Calculated properties

[a constant relaxation time in r2SCAN] tetragonal GaZnBS₄ [I4̄], temperature: 300, doping: 19: n-type Seebeck coefficient S (10¹⁹ cm⁻³, 300 K, CRTA) = -213 uV/K, thermoelectric power from the band structure alone for 10¹⁹ holes/cm³ at 300 K = 402 uV/K